{"formula": "Li2BaPbO4", "sg": "C2/m, No. 12", "xc": "r²SCAN", "first-step weight loss due to O2 release [%]": 1.5}
{"formula": "Na3BiCdO5", "sg": "P-1", "xc": "r²SCAN", "first-step weight loss due to O2 release [%]": 1.7}